Calculated properties

We ran r2SCAN on hexagonal SrPt$_2$Au$_3$ (P6/mmm) and found that its calculated band gap including spin-orbit coupling is 0.00 eV. When cubic K$_2$LiEuI$_6$ (Fm$\bar{3}$m) is calculated with r2SCAN+rVV10, the calculated band gap including spin-orbit coupling is 0.00 eV.